Calculated properties

According to r2SCAN, MoAl5 (R-3c, rhombohedral) has an imaginary part of the dielectric constant due to interband transitions at 3 eV of 25 and an imaginary part of the dielectric constant due to interband transitions at 5 eV of 15.
At the r2SCAN+rVV10 with HSE06 band edges level, antisite Al on the In sublattice in ordered In0.5Al0.5Sb (I-42d, tetragonal) (Δμ at the growth limit of lowest defect ΔHf) shows a formation energy ΔEf with the Fermi level at the center of the bandgap of 0.06 eV.
At the HSE06 level, a neutral Sn monovacancy in SnSiO3 (R-3, rhombohedral) (30-atom supercell, referenced to the pure elements) (remark: doubtful: it includes the strain energy of another functional's geometry) shows a defect formation energy of 5.72 eV.
At the r2SCAN level, Ti5VC5 (C2/m, monoclinic) shows a worst-axis resistivity scaling figure of merit ρ0 × λ of 17.8 ×10⁻¹⁶ Ω m².
According to r2SCAN, Y4Ga12Sn (Im-3m) has an Y-4d N(EF) per eV per Y atom of 0.69, a Ga-4s N(EF) per eV per Ga atom of 0.075, a Ga-4p N(EF) per eV per Ga atom of 0.28, a Sn-5s N(EF) per eV per Sn atom of 0.17 and a Sn-5p N(EF) per eV per Sn atom of 0.090.
According to r2SCAN, La2Ni4PtAs3 (P-4m2, tetragonal) has a shortest Ni–As bond length of 2.35 Å, a shortest Ni–Pt bond length of 2.46 Å and a shortest La–Ni bond length of 3.19 Å.
At the HSE06 level, Pd5Ag (C2/m) (+1% biaxial strain in the (001) plane) shows an electronic density of states near the Fermi level (within about 0.2 eV) of 1.106 states/eV per atom.
According to PET-OMAD-S (machine-learned potential), W4IrRhAl6 (P-3m1) has an elastic stiffness constant C44 of 119.3 GPa, a Poisson's ratio (Hill) of 0.235, a longitudinal sound speed in the polycrystalline material of 5.823 km s⁻¹, a polycrystalline transverse sound velocity of 3.425 km s⁻¹ and a Debye temperature from elastic constants of 466.1 K.
According to r2SCAN, La2Ir4PdGe3 (P-4m2) has a magnitude of CQ(Pd) of 49.6 MHz and a highest Pd NQR frequency of 14.9 MHz.
According to r2SCAN, ruthenium-99 Mössbauer spectra of Zr5Ru4Cu (P4/mmm, tetragonal) has an average isomer shift relative to Ru metal of -0.02 mm/s.
At the r2SCAN+rVV10 level, CaLa2Te3 (P-3m1) shows an average net Bader charge per Ca atom of 1.46 e, an average net Bader charge per La atom of 1.50 e and an average net Bader charge per Te atom of -1.49 e.
According to r2SCAN, LiGdP4O12 (C2/c, monoclinic) (300 K) has a cubic anharmonicity of the forces at classical thermal amplitudes as a percentage of the harmonic term of 13, a four-phonon percentage of the total scattering rate of heat-carrying phonons of 14 and a tunnelling contribution as a percentage of thermal conductivity of 12.
At the HSE06 + spin-orbit coupling level, electrons in the conduction band of GaV3O9 (C2/c, monoclinic) shows a thermoelectric power at 300 K and a carrier density of 1e+18 cm⁻³ of -673 μV/K, a thermoelectric power at 300 K and a carrier density of 1e+19 cm⁻³ of -475 μV/K, a thermoelectric power at 300 K and a carrier density of 1e+20 cm⁻³ of -279 μV/K and a thermoelectric power at 300 K and a carrier density of 1e+21 cm⁻³ of -98 μV/K.
At the r2SCAN level, CaNi6Ga4 (P-6m2, hexagonal) shows a Ca-3d N(EF) per eV per Ca atom of 0.30, a Ni-3d N(EF) per eV per Ni atom of 0.51, a Ga-4s N(EF) per eV per Ga atom of 0.049 and a Ga-4p N(EF) per eV per Ga atom of 0.30.
According to r2SCAN+rVV10, C17H15BF2N2O2 (P-1, triclinic) has a volume of 9.3 Å^3/atom.
At the r2SCAN + spin-orbit coupling level, ScCo2Zn4 (I4/mmm, tetragonal) shows a magnetic anisotropy constant K of 0.26 MJ/m³ and an anisotropy energy E_ani of 0.077 meV per magnetic atom.
According to r2SCAN, NbMo (Fd-3m, cubic) has a volume of 16.6 Å^3/atom.
At the r2SCAN+rVV10 with HSE06 band edges level, Tm substituting for K in K3AlAs2 (P-1, triclinic) (Wyckoff position 2i (0.46, 0.42, 0.31)) (remark: further charges may be stable) shows a number of unpaired electrons outside 4f shells in charge state +2 of 0.00, a number of unpaired electrons outside 4f shells in charge state +1 of 1 and a number of unpaired electrons outside 4f shells in charge state 0 of 0.00.
At the r2SCAN+rVV10 with HSE06 band edges level, Ibam Ba2ZnAs2(010) on R-3m AgInO2(01-12) shows a valence-band offset (Ba2ZnAs2 minus AgInO2) of 1.37 eV and a conduction-band offset (Ba2ZnAs2 minus AgInO2) of 0.87 eV.
At the r2SCAN level, a (010)-oriented surface of La2Pt3Al4Si2 (Cmmm, orthorhombic) (outermost layer a half-occupied layer of La, subsurface Si) shows a workfunction of 2.37 eV.
At the r2SCAN+rVV10 level, La5RhTe4 (C2/m) shows a ρ of 6.65 g/cm3, a decomposition energy ΔEd (compound minus competing phases) of 20 meV atom⁻¹, a cohesive energy of 5.31 eV/atom and a density of states at the Fermi energy of 0.49 per eV per atom.
According to HSE06 + spin-orbit coupling, In0.375Ga0.625P0.25Sb0.75/GaSb on GaSb(001) has a conduction-band offset (GaSb minus In0.375Ga0.625P0.25Sb0.75) of 0.233 eV, a valence-band offset (In0.375Ga0.625P0.25Sb0.75 minus GaSb) of -0.106 eV, a calculated energy gap of In0.375Ga0.625P0.25Sb0.75 of 0.462 eV and a calculated energy gap of GaSb of 0.589 eV.
At the r2SCAN level, TaPdB (Cmcm, orthorhombic) shows a calculated energy band gap of 0.00 eV.
At the LDA level, ordered NbSe0.75S1.25 (Cm, monoclinic) shows an electronic density of states near the Fermi level (within about 0.4 eV) of 0.544 states/eV per atom.